Computed values

Compound & Space group & Theory & Remark & Highest zone-center phonon [cm⁻¹] \\
\hline
Ta4AlGa & I422 & PBEsol & without LO-TO splitting & 419 \\
tetragonal zirconium cobalt nickel silicide Zr$_2$Co$_3$NiSi$_4$ & P$\bar{4}$m2, tetragonal & PBEsol & without LO-TO splitting & 509 \\
orthorhombic Ga$_4$PNSb$_2$ & Pmm2, orthorhombic & PBEsol & without LO-TO splitting & 491 \\
rhombohedral manganese iridium sulfide MnIrS$_3$ & R$\bar{3}$, rhombohedral & r2SCAN & without LO-TO splitting & 383 \\